Simulation summary

r2SCAN meta-GGA predicts that the Y-Cu-Sn compound Y3Cu4Sn4 [Immm, #71] has an ε1 at 633 nm of 6.3 and an imaginary relative permittivity (2nk) at 633 nm of 18. r2SCAN meta-GGA gives the Ta-Ru compound TaRu3 [Pnma, #62] an ε1 at 633 nm of -1.0 and an imaginary relative permittivity (2nk) at 633 nm of 41. r2SCAN meta-GGA predicts that HfNiRhIr [Pmmm] has an ε1 at 633 nm of 9.3 and an imaginary relative permittivity (2nk) at 633 nm of 17. r2SCAN meta-GGA gives the Cu-Au-Ga compound CuAu5Ga4 [C2/m, #12] an ε1 at 633 nm of -18 and an imaginary relative permittivity (2nk) at 633 nm of 20. r2SCAN meta-GGA predicts that the Sc-Rh-Cu compound Sc3RhCu2 [P-3m1, #164] has an ε1 at 633 nm of -2.8 and an imaginary relative permittivity (2nk) at 633 nm of 7.8. r2SCAN meta-GGA predicts that the Zr-Mn-Fe compound Zr2MnFe3 [R-3m, #166] has an ε1 at 633 nm of -0.60 and an imaginary relative permittivity (2nk) at 633 nm of 29. r2SCAN meta-GGA predicts that the Y-Mg-Pt-Zn compound Y3Mg3PtZn2 [P-62m, #189] has an ε1 at 633 nm of -9.5 and an imaginary relative permittivity (2nk) at 633 nm of 17. r2SCAN meta-GGA predicts that the Ag-Zn-Al compound Ag6Zn2Al3 [R-3m, #166] has an ε1 at 633 nm of -26 and an imaginary relative permittivity (2nk) at 633 nm of 18. r2SCAN meta-GGA gives the Hf-Ta-Fe compound HfTaFe2 [P4/mmm, #123] an ε1 at 633 nm of 6.9 and an imaginary relative permittivity (2nk) at 633 nm of 25. r2SCAN meta-GGA gives niobium tin arsenide (Nb12Sn3As) [Pmmm, #47] an ε1 at 633 nm of 2.9 and an imaginary relative permittivity (2nk) at 633 nm of 27. r2SCAN meta-GGA gives Y3Rh9Si2Sb3 [P-62m, #189] an ε1 at 633 nm of 2.1 and an imaginary relative permittivity (2nk) at 633 nm of 19. r2SCAN meta-GGA predicts that Ti3Nb [I4/mmm] has an ε1 at 633 nm of -1.3 and an imaginary relative permittivity (2nk) at 633 nm of 18. r2SCAN meta-GGA predicts that the Mo-Pt-Ag compound MoPt2Ag [P4/mmm, #123] has an ε1 at 633 nm of -2.7 and an imaginary relative permittivity (2nk) at 633 nm of 24. r2SCAN meta-GGA predicts that the Tm-Ni-Al compound Tm2Ni2Al [Immm, #71] has an ε1 at 633 nm of -2.8 and an imaginary relative permittivity (2nk) at 633 nm of 18. r2SCAN meta-GGA gives Y3Co4B4C3 [I4/mmm] an ε1 at 633 nm of 0.26 and an imaginary relative permittivity (2nk) at 633 nm of 20. r2SCAN meta-GGA gives La3Ni2Si2 [Immm] an ε1 at 633 nm of -0.32 and an imaginary relative permittivity (2nk) at 633 nm of 17. r2SCAN meta-GGA predicts that ScMoGe [Pnma] has an ε1 at 633 nm of 8.2 and an imaginary relative permittivity (2nk) at 633 nm of 24. r2SCAN meta-GGA predicts that the Sc-Ta-Ru compound ScTaRu2 [P4/mmm, #123] has an ε1 at 633 nm of 14 and an imaginary relative permittivity (2nk) at 633 nm of 25. r2SCAN meta-GGA predicts that the Mg-Cu compound MgCu2 [Fd-3m, #227] has an ε1 at 633 nm of -16 and an imaginary relative permittivity (2nk) at 633 nm of 11. r2SCAN meta-GGA predicts that the Y-Pd-Sn compound Y3Pd2Sn3 [Cmcm, #63] has an ε1 at 633 nm of 2.5 and an imaginary relative permittivity (2nk) at 633 nm of 15. r2SCAN meta-GGA predicts that Mg2PtCu [P4/mmm] has an ε1 at 633 nm of -14 and an imaginary relative permittivity (2nk) at 633 nm of 15. r2SCAN meta-GGA predicts that palladium tin phosphide (PdSnP) [P2_1/c, #14] has an ε1 at 633 nm of 12 and an imaginary relative permittivity (2nk) at 633 nm of 27. r2SCAN+rVV10 gives gold antimonide (AuSb) [Cmcm, #63] an ε1 at 633 nm of -13 and an imaginary relative permittivity (2nk) at 633 nm of 17. r2SCAN meta-GGA gives ScMnCu4In2 [P4/mmm] an ε1 at 633 nm of -5.1 and an imaginary relative permittivity (2nk) at 633 nm of 14. r2SCAN+rVV10 predicts that yttrium tin telluride (Y3SnTe2) [Immm, #71] has an ε1 at 633 nm of 7.1 and an imaginary relative permittivity (2nk) at 633 nm of 11. r2SCAN meta-GGA predicts that strontium platinum phosphide (SrPtP) [P-6m2, #187] has an ε1 at 633 nm of -7.1 and an imaginary relative permittivity (2nk) at 633 nm of 7.1. r2SCAN meta-GGA predicts that barium ruthenium germanide (BaRu3Ge6) [Cmcm, #63] has an ε1 at 633 nm of 11 and an imaginary relative permittivity (2nk) at 633 nm of 14. r2SCAN+rVV10 gives TiMo2Se4S2 [P3m1, #156] an ε1 at 633 nm of 15 and an imaginary relative permittivity (2nk) at 633 nm of 5.9. r2SCAN meta-GGA predicts that the Sr-Mg-Ir compound SrMg5Ir2 [Immm, #71] has an ε1 at 633 nm of -6.4 and an imaginary relative permittivity (2nk) at 633 nm of 16. r2SCAN meta-GGA predicts that the Mo-Ni-In compound MoNi9In2 [P4/mmm, #123] has an ε1 at 633 nm of -7.0 and an imaginary relative permittivity (2nk) at 633 nm of 28. r2SCAN meta-GGA gives lanthanum scandium germanide (LaScGe3) [P6_3/mmc, #194] an ε1 at 633 nm of 3.0 and an imaginary relative permittivity (2nk) at 633 nm of 20. r2SCAN meta-GGA predicts that the Nb-Mo-Fe compound Nb2MoFe [P4/mmm, #123] has an ε1 at 633 nm of 4.7 and an imaginary relative permittivity (2nk) at 633 nm of 30.